Calculated properties

Calculations on the iridium germanide IrGe (space group Pnma) with LDA yield a unit cell volume (8 atoms) of 121.2 Å³.

Calculations on AlN (space group F-43m) with GGA-PBEsol yield a unit cell volume of 84.47 Å³, a number of formula units Z of 4 and a volume per atom of 10.56 Å³.

Calculations on the magnesium mercury zinc selenide Mg2HgZn5Se8 (space group P3m1) with GGA-PBEsol yield a cell volume of 384.4 Å³ and a number of atoms in the cell of 16.

Calculations on Hf6TaC7 (space group R-3m) with GGA-PBEsol yield a unit cell volume (hexagonal axes) of 506.8 Å³ and a number of atoms in the cell of 42.

Calculations on SnGe5S6 (space group Pm) with GGA-PBEsol yield a unit-cell volume (Z = 1) of 243.4 Å³.

With HSE06+D3, we obtain for SeOCl2 (space group Pca21) a cell volume of 415.2 Å³ and a number of formula units Z of 4.

Calculations on VNb2Mo5 intermetallic (space group I4/mmm) with HSE yield a unit-cell volume (16 atoms) of 249.4 Å³ and a volume per atom of 15.58 Å³.

Calculations on La5Pt2 (space group C2/c) with r²SCAN yield a volume of the conventional unit cell (Z = 4) of 881.4 Å³.

Calculations on Bi2Te2S (space group R-3m) with MACE-MPA-0+D3(BJ) (machine-learned potential) yield a volume of the conventional unit cell (hexagonal axes) of 463.9 Å³ and a number of formula units Z of 3.

With PBE+U, we obtain for V3Ag2GaO8 (space group C2/m) a volume of the unit cell of 339.6 Å³ and a number of atoms in the cell of 28.

With r2SCAN+rVV10, we obtain for In2HfBr6 (space group P-3) a cell volume V of 285.6 Å³, a number of atoms in the cell of 9 and a volume per atom of 31.73 Å³.

Calculations on CaTa2Ni4 intermetallic (space group I4/mmm) with r²SCAN yield a cell volume V (Z = 2) of 212.9 Å³ and a volume per atom of 15.21 Å³.

With r²SCAN, we obtain for Na2UP2 (space group P-3m1) a cell volume of 116.8 Å³ and a number of formula units Z of 1.

With GGA-PBEsol, we obtain for TaC2 (space group P6/mmm) a unit cell volume of 26.69 Å³, a number of atoms in the cell of 3 and a volume per atom of 8.895 Å³.

With EAM (force field), we obtain for Pt2CuAl3 intermetallic (space group P-3m1) a unit cell volume (Z = 1) of 86.80 Å³.

Calculations on CdGeP2 (space group Pna21) with r2SCAN+D4 yield a cell volume V of 356.0 Å³ and a number of atoms in the cell of 16.